Computed values

## Sr2PbSnO [P4/mmm]
MACE-MPA-0+D3(BJ) (machine-learned potential) results
cell volume (Z = 1): 126.4 Å³

## YbIn2O4 [C2/m]
PET-OMat-S (machine-learned potential) results
cell volume (Z = 2): 214.1 Å³
volume per atom: 15.29 Å³

## I-Cu2WS4 [I-42m]
DFT-LDA results
cell volume (Z = 2): 274.9 Å³
volume per atom: 19.64 Å³

## La6SbAs3P2 [C2/m]
r²SCAN+rVV10 results
cell volume (Z = 2): 713.5 Å³

## Au5Al [P-62m]
r2SCAN meta-GGA results
cell volume (Z = 1): 102.1 Å³

## Na2Si7As6 [C2/m]
r²SCAN+rVV10 results
cell volume (60 atoms): 1370 Å³

## In4Bi3As [P-43m]
r²SCAN+rVV10 results
cell volume (8 atoms): 281.7 Å³

## B2 MgPd
GGA-PBEsol results
cell volume (Z = 1): 31.02 Å³

## Ba4ZrN4 [P-1]
r2SCAN meta-GGA results
cell volume: 406.3 Å³
number of atoms in the cell: 18
volume per atom: 22.57 Å³

## layered α-LiAlO2
CHGNet 0.3.0 (machine-learned potential) results
cell volume (hexagonal axes, 12 atoms): 99.73 Å³

## Sc2FePd [P4/mmm]
GGA-PBEsol results
cell volume: 63.20 Å³
number of formula units Z: 1

## LiYSe2 [P-3m1]
PET-OMAD-S+D3(BJ) (machine-learned potential) results
cell volume (4 atoms): 84.80 Å³
volume per atom: 21.20 Å³

## ZnTe [P42/mnm]
r²SCAN+rVV10 results
cell volume (Z = 4): 236.6 Å³
volume per atom: 29.58 Å³

## AlCu [P-6m2]
GGA-PBEsol results
cell volume (2 atoms): 26.45 Å³

## Y8Ru4N3 [P4/mmm]
r²SCAN+rVV10 results
cell volume: 272.7 Å³
number of formula units Z: 1
volume per atom: 18.18 Å³

## Na2MgSiO4 [Pc]
r2SCAN meta-GGA results
cell volume: 201.3 Å³
number of formula units Z: 2